At the r²SCAN level, tetragonal GdTc2P2 (gadolinium technetium phosphide) (space group I4/mmm) shows a volume per atom of 16 Å3/atom.
According to r²SCAN, Co7Ni5 (space group Pmm2) has a volume per atom of 11 Å3/atom.
According to PBEsol, Sc3C (space group P63/mcm) has an elastic tensor component C33 of 165.2 GPa, an elastic tensor component C44 of 21.79 GPa, a polycrystalline Poisson's ratio ν (Hill average) of 0.259, a speed of sound (longitudinal, polycrystalline) of 5.713 km/s, a S-wave velocity of the polycrystalline material of 3.257 km/s and a Debye temperature derived from elastic moduli of 397.8 K.
According to PBEsol, tetragonal RuAl2 intermetallic (space group I4/mmm) (remark: without LO-TO splitting) has a highest Γ-point phonon frequency of 447 cm^-1.
According to r²SCAN, chalcopyrite-type CuPN2 has an E_form of -0.3 eV/atom.
According to LDA, monoclinic Ti2HgI2Br2 (space group C2/m) has an E_form of -1.1 eV/atom.
According to r²SCAN, orthorhombic Y2In5Ge (yttrium indium germanide) (space group Pmmm) has a Ge 4s PDOS per atom integrated over occupied states of 1.5, an EF-referenced center of mass of the occupied Ge 4s partial DOS of -8.10 eV, a Ge 4p PDOS per atom integrated over occupied states of 2.6 and an EF-referenced center of mass of the occupied Ge 4p partial DOS of -2.86 eV.
At the r²SCAN level, orthorhombic KSrNb2O6F (space group Immm) shows a bulk modulus K of 77 GPa.
At the r2SCAN+rVV10 level, orthorhombic KCuPaTe3 (potassium copper protactinium telluride) (space group Cmcm) shows an electric field gradient (EFG) Vzz at potassium nuclei of 0.34 ×10²¹ V/m², an EFG asymmetry (K) of 0.20, a magnitude of CQ(K) of 0.490 MHz, a maximum potassium nuclear quadrupole resonance (NQR) frequency of 0.246 MHz, an electric field gradient (EFG) Vzz at copper nuclei of -0.26 ×10²¹ V/m² and an EFG asymmetry (Cu) of 0.25.
At the rVV10 level, monoclinic C2H6Mg (space group P21/c) (remark: doubtful) shows a direction-averaged hole mass mh (harmonic mean) of 2.044 m0.
According to HSE06, tetragonal Na5LaW4O16 (sodium lanthanum tungsten oxide) (space group I41/a) has a calculated smallest direct gap of 6.37 eV, a calculated band gap including spin-orbit coupling of 6.33 eV and a calculated min. direct gap (incl. SOC) of 6.33 eV.
According to r2SCAN+U, orthorhombic SrMn2O4 (strontium manganese oxide) (space group Pmmn) has an electron effective mass m* of 2.90 m0.